First-principles data

- hexagonal NaZnBi6 intermetallic [P6/mmm]: r²SCAN cell volume V 247.0 Å³, number of formula units Z 1, volume per atom 30.87 Å³
- Pd8GaSb2 [Immm]: r²SCAN cell volume V (Z = 2) 360.6 Å³, volume per atom 16.39 Å³
- monoclinic SrP4O11 [C2]: r²SCAN cell volume V (32 atoms) 476.8 Å³
- trigonal InGa5P3Sb3 [P3m1]: GGA-PBEsol cell volume V (12 atoms) 300.7 Å³
- hexagonal SrCu2 intermetallic [P6/mmm]: optB86b-vdW cell volume V 65.34 Å³, number of formula units Z 1
- rhombohedral niobium nitride Nb2N3 [R-3c]: r²SCAN cell volume V (hexagonal axes, 30 atoms) 346.8 Å³
- NaInO2 [R-3m]: LDA cell volume V (hexagonal axes) 143.5 Å³, number of formula units Z 3
- trigonal Ca9Pd intermetallic [P-31m]: r²SCAN cell volume V 399.9 Å³, number of atoms in the cell 10, volume per atom 39.99 Å³
- α-cristobalite SiO2: rigid-ion Morse (force field) cell volume V 159.3 Å³, number of atoms in the cell 12, volume per atom 13.27 Å³
- hexagonal niobium vanadium nitride Nb2VN3 [P-62m]: r²SCAN cell volume V 65.28 Å³, number of atoms in the cell 6, volume per atom 10.88 Å³
- chalcopyrite CuGaSe2: PBEsol+U cell volume V (Z = 4) 344.4 Å³
- YFeNi4 [Cmmm]: r²SCAN cell volume V 163.3 Å³, number of formula units Z 2
- Zr2TaRh [P4/mmm]: r²SCAN+rVV10 cell volume V (4 atoms) 75.05 Å³
- tetragonal NbGeAs [I4mm]: HSE cell volume V 96.76 Å³, number of atoms in the cell 6
- Mg2ZnSi [Amm2]: r²SCAN-L cell volume V 147.5 Å³, number of atoms in the cell 8
- trigonal lanthanum gallium manganese oxide La3Ga5MnO14 [P321]: PBE+U cell volume V 305.9 Å³, number of formula units Z 1
- trigonal lithium iron fluoride LiFe2F6 [P321]: HSE cell volume V 314.6 Å³, number of formula units Z 3, volume per atom 11.65 Å³
- cubic MgAu2In intermetallic [Fm-3m]: GGA-PBEsol cell volume V 293.0 Å³, number of formula units Z 4
- W2P3 [C2/m]: r²SCAN cell volume V (20 atoms) 311.2 Å³
- rhombohedral AsAt3 [R-3]: HSE06+D3(BJ) cell volume V (hexagonal axes) 877.9 Å³, number of formula units Z 6
- D022-TiGa3 [I4/mmm]: r²SCAN cell volume V (Z = 2) 123.5 Å³, volume per atom 15.44 Å³
- monoclinic Ni2ZnSn3Pb intermetallic [Cm]: HSE cell volume V 562.2 Å³, number of formula units Z 4
- tetragonal Sr2MnO2Cl2 [I4/mmm]: HSE cell volume V 263.0 Å³, number of atoms in the cell 14
- monoclinic lutetium scandium tantalum oxide LuScTa2O8 [P2]: r²SCAN cell volume V 145.5 Å³, number of formula units Z 1